| Formula | Space group | Functional | Remark | Result |
|---|---|---|---|---|
| K2ZrO3 | #62 | HSE06 | - | unit cell volume (24 atoms) 432.2 Å³ |
| LiAl2 | #225 | MS2 | - | unit-cell volume 208.6 Å³; number of formula units Z 4; volume per atom 17.38 Å³ |
| Y2Ge2O7 | P43212 | r2SCAN+D3(BJ)-ATM | - | unit cell volume (44 atoms) 572.8 Å³ |
| Ta2VPt | #123 | PBEsol | - | conventional cell volume (4 atoms) 63.19 Å³ |
| Tl4V3F10 | #139 | r2SCAN+U | - | unit cell volume 535.2 Å³; number of formula units Z 2 |
| Ca4AgPd3Zn2 | #5 | r2SCAN | - | conventional cell volume 436.0 Å³; number of formula units Z 2 |
| Fe2Pd6Au | Fmmm | r2SCAN | - | conventional cell volume 530.2 Å³; number of atoms in the cell 36 |
| CdHg3S3Te | Pmm2 | MACE-MPA-0 (machine-learned potential) | - | unit cell volume 189.6 Å³; number of atoms in the cell 8 |
| MoBe12 | I4/mmm | r2SCAN | - | volume of the conventional unit cell (26 atoms) 218.1 Å³ |
| Hf2Au3 | #129 | MACE-MPA-0 (machine-learned potential) | - | unit cell volume (Z = 2) 189.3 Å³; volume per atom 18.93 Å³ |
| InAlSb2 | #115 | r2SCAN+rVV10 | - | unit cell volume 127.0 Å³; number of formula units Z 1 |
| NbVFe2Sb2 | #115 | PBEsol | - | conventional cell volume 98.15 Å³; number of formula units Z 1 |
| IrIn2 | #189 | PBEsol | - | conventional cell volume 171.3 Å³; number of atoms in the cell 9; volume per atom 19.03 Å³ |
| CuRhO2 | #12 | PBEsol | - | volume of the conventional unit cell (8 atoms) 92.28 Å³; volume per atom 11.53 Å³ |
| Li4MgZnSiGeO8 | #6 | r2SCAN+D3(BJ) | - | cell volume V (16 atoms) 163.6 Å³ |
| Pb2TeS | #123 | MACE-MPA-0 (machine-learned potential) | - | cell volume V (4 atoms) 127.0 Å³; volume per atom 31.76 Å³ |
| MgCdS2 | #166 | PBEsol | - | unit cell volume (hexagonal axes) 286.7 Å³; number of formula units Z 3; volume per atom 23.89 Å³ |
| SrSiF6 | #148 | PBEsol | doubtful: it relaxed to a cell whose proportions differ from the given one's by over 8% | volume of the conventional unit cell (hexagonal axes, 24 atoms) 383.5 Å³; volume per atom 15.98 Å³ |
| C6H12N2O8 | #14 | r2SCAN+rVV10 | - | volume of the unit cell 501.8 Å³; number of atoms in the cell 56 |
| TlAs4O6I | P6/mmm | r2SCAN+rVV10 | - | unit cell volume 221.2 Å³; number of formula units Z 1 |
| La3Ir2Cu2Ge4 | #71 | r2SCAN | - | unit cell volume 446.6 Å³; number of atoms in the cell 22 |
| CaCuPtSi2 | #119 | HSEsol | - | unit cell volume 164.6 Å³; number of atoms in the cell 10 |
| Hf3C2N | P-3m1 | r2SCAN | - | unit-cell volume (Z = 1) 73.32 Å³ |
| GeTeSe | #24 | r2SCAN+rVV10 | - | cell volume V 369.0 Å³; number of formula units Z 4 |
| Na6ZnGa2 | #12 | PET-OMat-S (machine-learned potential) | doubtful | cell volume 484.4 Å³; number of atoms in the cell 18 |
| BaSr2O3 | #63 | PBEsol | - | unit-cell volume 423.1 Å³; number of formula units Z 4; volume per atom 17.63 Å³ |
| SrSn3O4 | #8 | rev-vdW-DF2 | - | cell volume V (16 atoms) 285.5 Å³; volume per atom 17.84 Å³ |
| Gd2Cu4GeSi3 | P4mm | r2SCAN+rVV10 | - | cell volume V (10 atoms) 158.7 Å³ |
| PdPtZn2 | #123 | SevenNet-0 (machine-learned potential) | - | volume of the unit cell 58.50 Å³; number of atoms in the cell 4; volume per atom 14.62 Å³ |
| Y2Zn3 | #63 | r2SCAN | - | unit cell volume (Z = 4) 428.6 Å³; volume per atom 21.43 Å³ |
| Na2In | #63 | r2SCAN+rVV10 | - | conventional cell volume (12 atoms) 320.4 Å³ |
| BiAsTe2S | #10 | LDA | - | unit cell volume 275.9 Å³; number of atoms in the cell 10 |